First-principles data

| Crystal | Space group | Functional | Result |
|---|---|---|---|
| Ti₃Rh₄In | R3̄m, rhombohedral | r2SCAN | electrons per atom (filled shells, In 5p) 2.5; band centre from the Fermi level (filled shells, In 5p) -3.28 eV |
| ordered Ba₀.₅Sr₀.₅PtGa₂ | Amm2, orthorhombic | r2SCAN | electrons per atom (filled shells, Ba 5p) 5.9; band centre from the Fermi level (filled shells, Ba 5p) -13.74 eV; electrons per atom (filled shells, Pt 5d) 9.0; band centre from the Fermi level (filled shells, Pt 5d) -3.65 eV; electrons per atom (filled shells, Ga 4s) 1.3; band centre from the Fermi level (filled shells, Ga 4s) -6.28 eV |
| HoCoGa | Pnma, orthorhombic | r2SCAN | electrons per atom (filled shells, Ho 5d) 2.2; band centre from the Fermi level (filled shells, Ho 5d) -2.26 eV; electrons per atom (filled shells, Co 3d) 7.8; band centre from the Fermi level (filled shells, Co 3d) -1.93 eV; electrons per atom (filled shells, Ga 4s) 1.2; band centre from the Fermi level (filled shells, Ga 4s) -6.76 eV |
| La2AgGeSe5 | Cmc21 | r2SCAN+rVV10 | electrons per atom (filled shells, Ag 4d) 9.8; band centre from the Fermi level (filled shells, Ag 4d) -4.26 eV; electrons per atom (filled shells, La 5d) 1.7; electrons per atom (filled shells, La 4f) 0.2; band centre from the Fermi level (filled shells, La 4f) -2.46 eV; electrons per atom (filled shells, Ge 4s) 1.5 |
| CaScAg₆ | C2/m, monoclinic | r2SCAN | electrons per atom (filled shells, Sc 3d) 1.9; band centre from the Fermi level (filled shells, Sc 3d) -2.03 eV; electrons per atom (filled shells, Ag 4d) 9.8; band centre from the Fermi level (filled shells, Ag 4d) -5.04 eV |
| La₈Ag₂In | C2/m, monoclinic | r2SCAN | electrons per atom (filled shells, La 5d) 2.3; band centre from the Fermi level (filled shells, La 5d) -1.05 eV; electrons per atom (filled shells, La 4f) 0.1; band centre from the Fermi level (filled shells, La 4f) -0.75 eV; electrons per atom (filled shells, Ag 4d) 9.7; band centre from the Fermi level (filled shells, Ag 4d) -4.99 eV |
| SrPt₃Si | C2/m, monoclinic | r2SCAN | electrons per atom (filled shells, Pt 5d) 9.1; band centre from the Fermi level (filled shells, Pt 5d) -3.56 eV; electrons per atom (filled shells, Si 3p) 2.9; band centre from the Fermi level (filled shells, Si 3p) -4.75 eV |
| InGaSn | Fmmm, orthorhombic | r2SCAN | electrons per atom (filled shells, In 5s) 1.3; band centre from the Fermi level (filled shells, In 5s) -4.47 eV; electrons per atom (filled shells, In 5p) 1.6; band centre from the Fermi level (filled shells, In 5p) -3.94 eV; electrons per atom (filled shells, Ga 4s) 1.3; band centre from the Fermi level (filled shells, Ga 4s) -5.61 eV |
| Ba₂LaTaO₆ | P2₁/c, monoclinic | r2SCAN | electrons per atom (filled shells, Ba 5p) 5.9; band centre from the valence band top (filled shells, Ba 5p) -10.72 eV; electrons per atom (filled shells, La 5d) 1.3; band centre from the valence band top (filled shells, La 5d) -2.19 eV; electrons per atom (filled shells, La 4f) 0.3; band centre from the valence band top (filled shells, La 4f) -1.15 eV |
| Rb₂Ga₂O(PO₄)₂ | P1̄, triclinic | r2SCAN | electrons per atom (filled shells, Rb 4p) 6.0; band centre from the valence band top (filled shells, Rb 4p) -8.30 eV; electrons per atom (filled shells, Ga 4s) 0.5; band centre from the valence band top (filled shells, Ga 4s) -6.71 eV; electrons per atom (filled shells, Ga 4p) 0.8; band centre from the valence band top (filled shells, Ga 4p) -4.19 eV |
| Pd₁₂Pt₆Sn | R3̄, rhombohedral | r2SCAN | electrons per atom (filled shells, Sn 5p) 2.5; band centre from the Fermi level (filled shells, Sn 5p) -4.28 eV |
| Zr₄GaGe | I422, tetragonal | r2SCAN | electrons per atom (filled shells, Zr 4d) 3.0; band centre from the Fermi level (filled shells, Zr 4d) -1.21 eV; electrons per atom (filled shells, Ga 4s) 1.1; band centre from the Fermi level (filled shells, Ga 4s) -6.29 eV; electrons per atom (filled shells, Ga 4p) 2.4; band centre from the Fermi level (filled shells, Ga 4p) -2.10 eV |